Crystal	Space group	System	Theory	Remark	Result	expt.
AlCu2BiSe4	I-42m, tetragonal	-	r²SCAN with spin–orbit coupling	The undoped crystal's own electrons and holes change the coefficient by 10 μV/K or more up to 10¹⁹ per cm³ at 300 K, up to 10²⁰ at 600 K and up to 10²⁰ at 900 K, and the second set's often at heavier doping and lower temperature too. Those values hang on the gap, and on giving electrons and holes the same relaxation time. r2SCAN usually makes a gap too narrow. HSE06 gives these bands a gap of 0.38 eV	undoped Seebeck coefficient (300 K) 106 μV/K; undoped Seebeck coefficient (600 K) 63 μV/K; undoped Seebeck coefficient (900 K) 24 μV/K	-
Co2FeSi	Fm-3m	-	r2SCAN	-	shear modulus 124 GPa; Young's modulus 315 GPa; Poisson ratio 0.27; density 7.63 g/cm³; hydrostatic bulk modulus 227 GPa; universal anisotropy index 0.51	-
Ru2Sb3As	Pm, monoclinic	-	r²SCAN shifted to the HSE06 gap	-	refractive index at 589 nm (along b) 4.42; refractive index at 589 nm (at 25° from c) 4.90; refractive index at 589 nm (at 24° from a) 5.14	-
Y3ONS2	C2/m, monoclinic	nitrogen-on-sulfur antisite (NS), Wyckoff site 4i, x = 0.22, y = 0, z = 0.15	r²SCAN with HSE06 band edges	-	transition level above valence band (0/-1) 0.91 eV; transition level below conduction band (0/-1) 2.33 eV	-
RhCo4Ti3	R-3m, rhombohedral	-	PET-OMat-S (machine-learned potential)	without LO-TO splitting	top optical phonon 313 cm-1	-
U3MnLi4Se8	R-3m, rhombohedral	-	r2SCAN	-	magnetisation 0.094 T; spin polarisation at Fermi level 100 %	-
Ru5Ta2B2P	P4/mbm, tetragonal	-	r2SCAN	-	interband ε2 (0.5 eV) 15; interband ε2 (0.75 eV) 6.8; interband ε2 (1 eV) 15; interband ε2 (1.25 eV) 21; interband ε2 (1.5 eV) 21; interband ε2 (2 eV) 25	-
Ag2CdGeS4	Pna21	-	strained cells' levels (r²SCAN, without spin-orbit coupling)	-	holes' deformation potential 2.3 eV	-
PdMnS4	Imma, orthorhombic	-	r2SCAN	-	largest spin moment within a sphere 2.98 μB; best other order less best altermagnet -52 meV per magnetic atom	-
SiTe	Cm, monoclinic	hole carriers	r²SCAN with spin–orbit coupling	The undoped crystal's own electrons and holes change the coefficient by 10 μV/K or more up to 10¹⁸ per cm³ at 600 K and up to 10¹⁹ at 900 K, and the second set's often at heavier doping and lower temperature too. Those values, of which some even have their sign reversed, hang on the gap, and on giving electrons and holes the same relaxation time. r2SCAN usually makes a gap too narrow. HSE06 gives these bands a gap of 0.92 eV	Seebeck coefficient at 900 K (doping 1e+18 per cm³) -33 μV/K; Seebeck coefficient at 900 K (doping 1e+19 per cm³) 299 μV/K; Seebeck coefficient at 900 K (doping 1e+20 per cm³) 291 μV/K; Seebeck coefficient at 900 K (doping 1e+21 per cm³) 122 μV/K	-
bixbyite Sc2O3	-	silicon–silicon defect pair (SiSc–SiSc)	HSE06	the host may rearrange around Si_Sc–Si_Sc(+4)	transition level above valence band (+4/+3) 0.43 eV; transition level below conduction band (+4/+3) 5.27 eV	-
CoMn2Ge	Imm2, orthorhombic	-	r²SCAN+DMFT at 600 K with a fixed double counting	-	magnetic ions' share of the states at the poorer edge of the gap by DMFT, taken as 0 if there is no gap or a wide band sets it 0.00 %	-
Sn3PtLa2	Cm, monoclinic	-	r2SCAN	-	calculated band gap 0.00 eV	-
CuPd3Ca2	R-3m, rhombohedral	in the Ca2Pd3Ag lattice	HSE06	-	calculated band gap 0.00 eV	-
Cu4CdCaO6	Pmm2, orthorhombic	(100)-plane biaxial strain: -1.5%	PET-OMAD-S (machine-learned potential)	-	lowest optical phonon at the zone centre (negative if imaginary) 72.73 cm⁻¹	-
V3NiO8	P1, triclinic	-	r²SCAN+U and HSE06	signs depend on the cell's orientation	piezoelectric stress coefficient (e21) 0.64 C/m²; piezoelectric stress coefficient (e22) 0.28 C/m²; piezoelectric stress coefficient (e23) -0.21 C/m²; piezoelectric stress coefficient (e24) 0.21 C/m²; piezoelectric stress coefficient (e25) -0.11 C/m²; piezoelectric stress coefficient (e26) -0.01 C/m²	-
Bi2PtBa	Cmmm, orthorhombic	-	r²SCAN+rVV10	-	colour CIELAB (L*) 74; colour CIELAB (a*) 1; colour CIELAB (b*) 5; colour CIELAB (C*) 5	-
Y2BiO2(103)/Cu(100)	-	-	r²SCAN+rVV10	-	work of separation 1.61 J/m²; shortest distance across 2.04 Å; contact potential -0.902 eV	-
AlMg11Y	C2/m, monoclinic	-	r2SCAN	-	resistivity times mean free path along worst axis 23.8 ×10⁻¹⁶ Ω m²	-
InS	C2/m, monoclinic	-	r²SCAN+rVV10	-	energy of formation -0.70 eV/atom	InS (Pnnm): formation enthalpy = -33 kcal/mol (298 K)
NpU2K2S6	C2/m, monoclinic	-	r²SCAN+rVV10	-	electrons per atom (filled shells, K 3p) 6.0; band centre from the Fermi level (filled shells, K 3p) -14.77 eV; electrons per atom (filled shells, U 6d) 2.2; electrons per atom (filled shells, U 5f) 3.0; band centre from the Fermi level (filled shells, U 5f) -0.82 eV; electrons per atom (filled shells, Np 6d) 1.9	-
La2AuGa	P21/m	-	r2SCAN	-	states at the Fermi level per eV per atom of its element (La 5d) 0.84; states at the Fermi level per eV per atom of its element (La 4f) 0.098; states at the Fermi level per eV per atom of its element (Au 5d) 0.081; states at the Fermi level per eV per atom of its element (Ga 4s) 0.027; states at the Fermi level per eV per atom of its element (Ga 4p) 0.65	-
Zr2Ge	Pnma, orthorhombic	-	r2SCAN	-	field gradient Vzz (Ge) -4.83 ×10²¹ V/m²; field gradient's asymmetry (Ge) 0.70; quadrupole coupling size (Ge) 22.9 MHz; highest NQR line (Ge) 3.66 MHz	-
Li3Tl2Br5	C2/m	-	HSE06	-	volume 28.5 Å³/atom	-